Ho3O4Cl (space group R-3m); r2SCAN+D4 (remark: 4f moments left out); net moment: 0.00 μB/atom
Cs2Pd (space group P6_3/mmc); r2SCAN; net moment: 0.00 μB/atom
HfMoAs4 (space group Cm); r2SCAN+rVV10; net moment: 0.00 μB/atom
Rb5TaCu2P4 (space group Pc); r2SCAN; net moment: 0.00 μB/atom
MoFe3GaAl (space group P4/nmm); r2SCAN (remark: the magnetic order is undecided); net moment: 0.00 μB/atom
Ca4Co4O9 (space group P2/m); r2SCAN+U; net moment: 0.00 μB/atom
Rb2ZnTiO4 (space group Cc); r2SCAN; net moment: 0.00 μB/atom
ordered Hf0.5Ti0.5Ru (space group R-3m); r2SCAN; net moment: 0.00 μB/atom